{"formula": "Ta3NbCr8", "sg": "P-4m2", "xc": "r2SCAN", "volume of the conventional unit cell [Å³]": 164.1, "number of formula units Z": 1}
{"formula": "Li2MgZnH6", "sg": "R3", "xc": "optB88-vdW", "unit cell volume (hexagonal axes, 30 atoms) [Å³]": 273.5}
{"formula": "Ruddlesden-Popper Sr3Mn2O7", "xc": "PET-OMat-S (machine-learned potential)", "conventional cell volume (24 atoms) [Å³]": 303.9, "volume per atom [Å³]": 12.66}
{"formula": "BiAsS3", "sg": "Pmn21", "xc": "PET-OMAD-S+D3(BJ) (machine-learned potential)", "unit-cell volume (20 atoms) [Å³]": 426.3, "volume per atom [Å³]": 21.32}
{"formula": "IrCu6Al", "sg": "R-3m", "xc": "r2SCAN", "cell volume (hexagonal axes, Z = 3) [Å³]": 293.1, "volume per atom [Å³]": 12.21}
{"formula": "Ba3ZnO4", "sg": "R-3c", "xc": "r2SCAN", "volume of the conventional unit cell (hexagonal axes) [Å³]": 894.7, "number of atoms in the cell": 48}
{"formula": "BaMoSe4", "sg": "I41/a", "xc": "WC", "unit cell volume [Å³]": 732.6, "number of atoms in the cell": 24}
{"formula": "Pb9Ti5O28", "sg": "P-1", "xc": "r²SCAN+U+rVV10", "unit cell volume (Z = 1) [Å³]": 517.0}